Calculated properties

| Crystal | Space group | Method | Result |
|---|---|---|---|
| Ti2InC MAX phase | - | r²SCAN | volume of the unit cell (Z = 2) 120.1 Å³ |
| monoclinic TiW6O2N10 | C2/m | HSE06 | volume of the unit cell (38 atoms) 383.0 Å³ |
| monoclinic InBPAs | Pm | MACE-MPA-0 (machine-learned potential) | volume of the unit cell 155.8 Å³; number of formula units Z 2 |
| orthorhombic Ta6Cd3Ag | Amm2 | HSE06 | volume of the unit cell (20 atoms) 376.7 Å³; volume per atom 18.83 Å³ |
| orthorhombic AcTa2O6 | Cmmm | r2SCAN+rVV10 | volume of the unit cell (36 atoms) 509.0 Å³ |
| orthorhombic CuHg2Se3 | Imm2 | r²SCAN | volume of the unit cell (Z = 2) 311.2 Å³; volume per atom 25.93 Å³ |
| orthorhombic Hg3STe2 | Imm2 | BEEF-vdW | volume of the unit cell (12 atoms) 415.0 Å³; volume per atom 34.58 Å³ |
| RbCsSc2Se4 | P-6m2 | LDA | volume of the unit cell 212.0 Å³; number of formula units Z 1 |
| rhombohedral iron(III) oxyhydroxide (FeO(OH)) | R3m | r2SCAN+U+rVV10 | volume of the unit cell (hexagonal axes, 12 atoms) 111.1 Å³ |
| AgIn | C2/m | PBEsol | volume of the unit cell 80.76 Å³; number of formula units Z 2 |
| hexagonal Ti2SnB | P63/mmc | r²SCAN | volume of the unit cell (8 atoms) 127.8 Å³ |
| chalcopyrite AISe | I-42d | WC | volume of the unit cell 450.0 Å³; number of formula units Z 4 |
| hexagonal Mg2ZnBN3 | P63/mmc | PBEsol | volume of the unit cell (Z = 2) 169.0 Å³ |
| rhombohedral ZrTaFeAl3 | R3m | AM05 | volume of the unit cell (hexagonal axes, Z = 3) 278.1 Å³ |
| hexagonal HfPtZn4 | P6/mmm | PBEsol | volume of the unit cell 89.31 Å³; number of formula units Z 1 |
| tetragonal distrontium silicate (Sr2SiO4) | I4/mmm | r²SCAN | volume of the unit cell 168.7 Å³; number of formula units Z 2 |
| orthorhombic IrSiTe | Pbca | HSEsol | volume of the unit cell 442.8 Å³; number of formula units Z 8; volume per atom 18.45 Å³ |
| tetragonal Zr4NiGa | P4/mcc | PET-OMat-S (machine-learned potential) | volume of the unit cell 233.2 Å³; number of atoms in the cell 12 |
| orthorhombic Ti2InB2 | Cmmm | r2SCAN+SOC | volume of the unit cell (10 atoms) 126.2 Å³ |
| cubic antiperovskite Sr3SiO | Pm-3m | LDA | volume of the unit cell (5 atoms) 120.4 Å³ |
| C20H16Cl2N2O4Zn2 | P-1 | r2SCAN+rVV10 | volume of the unit cell (46 atoms) 481.2 Å³ |
| monoclinic SnTeS4 | P2/m | MACE-MPA-0+D3(BJ) (machine-learned potential) | volume of the unit cell 141.5 Å³; number of atoms in the cell 6; volume per atom 23.58 Å³ |
| tetragonal Zr2PtSiGe | I4/m | HSEsol | volume of the unit cell 672.6 Å³; number of atoms in the cell 40 |
| cubic CdRh2O4 | Fd-3m | HSEsol | volume of the unit cell 654.1 Å³; number of formula units Z 8 |